Calculated properties

Calculations on Ba₇Al₁₀(0001) surface (#166) (Ba-terminated, with Al beneath) with r2SCAN yield a vacuum work function of 2.06 eV.